[SevenNet-l3i5 (machine-learned potential)] Ti2MoC2 [Cm]: cell volume = 119.7 Å³, number of formula units Z = 2
[DFT (PBEsol)] CaSn [Cmcm]: cell volume (Z = 4) = 235.0 Å³
[DFT (r2SCAN)] TeO2 [Fdd2]: cell volume = 383.4 Å³, number of formula units Z = 8
[rev-vdW-DF2] TaMo3S2Te6 [P-6m2]: cell volume = 283.7 Å³, number of formula units Z = 1, volume per atom = 23.64 Å³